DFT results

Q: What does DFT (r2SCAN) give for Cd3HgTi4 (space group I4/mmm, tetragonal)?
A: The crystallographic density D_x is 8.139 g cm⁻³, the ⟨d_NN⟩ is 2.915 Å, the a-axis length is 5.830 Å, the unit-cell parameter c is 8.756 Å and the average distance from the Cd site to its 12 nearest neighbors is 2.976 Å.

Task: estimate the DFT (r2SCAN) result for Ho2InPd2 (space group P4/mbm, tetragonal).
Answer: crystallographic density D_x 10.18 g cm⁻³, energy relative to competing phases -18 meV per atom and total DOS at the Fermi energy 0.49 per eV per atom

Q: What does DFT-PBEsol give for Co3NbTe4 (space group P-43m, cubic)?
A: The crystallographic density D_x is 7.437 g cm⁻³, the ⟨d_NN⟩ is 2.532 Å, the a-axis length is 5.585 Å and the average distance from the Co site to its 6 nearest neighbors is 2.606 Å.

Task: estimate the DFT (r2SCAN) result for Bi2O2Pb5 (space group P4/mmm, tetragonal).
Answer: crystallographic density D_x 10.10 g cm⁻³, ⟨d_NN⟩ 2.708 Å, a-axis length 4.996 Å, unit-cell parameter c 9.793 Å and average distance from the Pb site to its 2 nearest neighbors 2.505 Å

Task: estimate the DFT (r2SCAN) result for Be8CoCu3 (space group R3m, rhombohedral).
Answer: crystallographic density D_x 5.12 g cm⁻³, energy relative to competing phases 32 meV per atom, cohesive energy 4.04 eV/atom and total DOS at the Fermi energy 0.26 per eV per atom

Task: estimate the DFT (r2SCAN) result for Ge4HfNa8Se12 (space group P2, monoclinic).
Answer: crystallographic density D_x 4.15 g cm⁻³, energy relative to competing phases 32 meV per atom and cohesive energy 3.45 eV/atom

Task: estimate the DFT (r2SCAN) result for Cu3Pt4Sn (space group I4/mmm, tetragonal).
Answer: crystallographic density D_x 15.70 g cm⁻³, energy relative to competing phases -8 meV per atom, cohesive energy 5.01 eV/atom and total DOS at the Fermi energy 0.34 per eV per atom

Q: What does DFT (r2SCAN) give for GeMnNb (space group P-62m, hexagonal)?
A: The crystallographic density D_x is 7.93 g cm⁻³, the energy relative to competing phases is -58 meV per atom, the cohesive energy is 4.95 eV/atom and the total DOS at the Fermi energy is 0.57 per eV per atom.

Q: What does DFT-PBEsol give for Ti4Ta5W4Al3 (space group Fm-3m)?
A: The crystallographic density D_x is 12.18 g cm⁻³, the energy relative to competing phases is 101 meV per atom and the total DOS at the Fermi energy is 0.76 per eV per atom.

Q: What does r2SCAN+rVV10 give for GeIn2S (space group Cmcm, orthorhombic)?
A: The crystallographic density D_x is 5.21 g cm⁻³, the energy relative to competing phases is 80 meV per atom, the cohesive energy is 3.39 eV/atom and the total DOS at the Fermi energy is 0.15 per eV per atom.

Task: estimate the r2SCAN+rVV10 result for O7Zr3 (space group P-1, triclinic).
Answer: crystallographic density D_x 5.27 g cm⁻³ and cohesive energy 7.18 eV/atom

Q: What does DFT (r2SCAN) give for Ga2Pd3Sr (space group P6/mmm, hexagonal)?
A: The crystallographic density D_x is 8.20 g cm⁻³, the energy relative to competing phases is -58 meV per atom, the cohesive energy is 4.11 eV/atom and the total DOS at the Fermi energy is 0.19 per eV per atom.